Calculated properties

PtPdMo<sub>3</sub>N (space group #198), neutral N vacancy defect / r2SCAN meta-GGA / total magnetic moment difference (cell with one vacancy minus perfect cell): 0.00 μ_B
ZnCa<sub>2</sub>N<sub>2</sub> (space group #139), neutral Zn vacancy defect / r2SCAN meta-GGA / total magnetic moment difference (cell with one vacancy minus perfect cell): 2 μ_B
MoSi2-type Al<sub>2</sub>Fe, neutral Fe vacancy defect / r2SCAN meta-GGA / total magnetic moment difference (cell with one vacancy minus perfect cell): 1.05 μ_B
ordered CdSe<sub>0.75</sub>S<sub>0.25</sub> (space group #31), neutral Se vacancy defect / r2SCAN+rVV10 / total magnetic moment difference (cell with one vacancy minus perfect cell): 0.00 μ_B
Ca<sub>16</sub>Si<sub>3</sub>BiSbTe<sub>7</sub> (space group #1), neutral Te vacancy defect / r2SCAN meta-GGA / total magnetic moment difference (cell with one vacancy minus perfect cell): 0.00 μ_B
VMn<sub>2</sub>SbO<sub>6</sub> (space group #14), neutral Mn vacancy defect / r2SCAN+U / total magnetic moment difference (cell with one vacancy minus perfect cell): 3 μ_B
LaVO4 (space group I41/a), neutral O vacancy / r2SCAN+rVV10 / total magnetic moment difference (cell with one vacancy minus perfect cell): 2 μ_B
Ir<sub>2</sub>CoTa (space group #123), neutral Co vacancy defect / r2SCAN meta-GGA / total magnetic moment difference (cell with one vacancy minus perfect cell): 1.83 μ_B
Sr<sub>4</sub>GeS<sub>2</sub> (space group #141), neutral S vacancy defect / r2SCAN meta-GGA / total magnetic moment difference (cell with one vacancy minus perfect cell): 0.00 μ_B
NbCoLaCaO<sub>6</sub> (space group #7), neutral O vacancy defect / r2SCAN meta-GGA / total magnetic moment difference (cell with one vacancy minus perfect cell): 0.93 μ_B
HgBa<sub>2</sub>Te<sub>2</sub> (space group #129), neutral Te vacancy defect / r2SCAN+rVV10 / total magnetic moment difference (cell with one vacancy minus perfect cell): 0.00 μ_B
Mo<sub>2</sub>Cu<sub>3</sub>AgTe<sub>8</sub> (space group #5), neutral Cu vacancy defect / r2SCAN meta-GGA / total magnetic moment difference (cell with one vacancy minus perfect cell): 0.00 μ_B
GaMgAgSe<sub>3</sub> (space group #20), neutral Ag vacancy defect / r2SCAN+rVV10 / total magnetic moment difference (cell with one vacancy minus perfect cell): 0.00 μ_B
CuScSe2 (space group C2/m), neutral Se vacancy / r2SCAN meta-GGA / total magnetic moment difference (cell with one vacancy minus perfect cell): 0.00 μ_B
B2 TiOs (space group Pm-3m), neutral Os vacancy / r2SCAN meta-GGA / total magnetic moment difference (cell with one vacancy minus perfect cell): 0.00 μ_B